Computed values

BaTa2O6 (Pbam) by r2SCAN -> conventional cell volume (Z = 2) 249.4 Å³, volume per atom 13.86 Å³
Cu2Cd2PSb (R3m, No. 160) by PET-OMat-S (machine-learned potential) -> conventional cell volume (hexagonal axes) 389.0 Å³, number of formula units Z 3
lutetium silver copper oxide (Lu2AgCuO4) (P-6m2, No. 187) by r2SCAN -> conventional cell volume (8 atoms) 121.4 Å³
aluminum palladium telluride (AlPd6Te) (P4/mmm, No. 123) by optB88-vdW -> conventional cell volume 130.5 Å³, number of atoms in the cell 8
Zr-Cd-Cu compound ZrCdCu (P-6m2, No. 187) by AM05+SOC -> conventional cell volume 52.28 Å³, number of atoms in the cell 3
potassium thallium ruthenium chloride (KTlRuCl4) (I4mm, No. 107) by r²SCAN+rVV10 -> conventional cell volume 351.4 Å³, number of atoms in the cell 14
cubic gadolinium oxide by rev-vdW-DF2 -> conventional cell volume 1260 Å³, number of formula units Z 16, volume per atom 15.75 Å³
SrAl2O4 (Fd-3m) by r2SCAN -> conventional cell volume (56 atoms) 648.8 Å³